## Al2Na6AsP3 (Cm, monoclinic)
HSEsol results
remark: doubtful: it includes the strain energy of another functional's geometry
ΔH_mix relative to Na3AlAs2 (Ibam) and Na3AlP2 (Ibam): 0.787 meV per atom